When hexagonal Fe<sub>4</sub>WHf in P6<sub>3</sub>mc is calculated with PET-OMat-S (machine-learned potential), the conventional cell volume (Z = 2) is 155.9 Å³.
We ran r2SCAN+rVV10 on tetragonal SnMg<sub>4</sub>O<sub>5</sub> in I4 and found that its conventional cell volume is 228.2 Å³, its number of formula units Z is 2 and its volume per atom is 11.41 Å³.